DFT results

crystal  space group  case  theory  result
SrYPd2P2  P-3m1  -  r²SCAN  volume 20.4 Å³ per atom
SnCGeSi₅  Pmm2, no. 25  +6.75% shear strain between [001] and [010]  mBEEF  calculated band gap 0.00 eV
BaIn₄Ga  Cmcm, no. 63  -  r²SCAN  resistivity times mean free path along worst axis 20.9 ×10⁻¹⁶ Ω m²
Cu2GaAlS4  I-4  electrons  HSE06 with spin–orbit coupling  Seebeck coefficient at 600 K (doping 1e+18 per cm³) -398 μV/K; Seebeck coefficient at 600 K (doping 1e+19 per cm³) -209 μV/K; Seebeck coefficient at 600 K (doping 1e+20 per cm³) -73 μV/K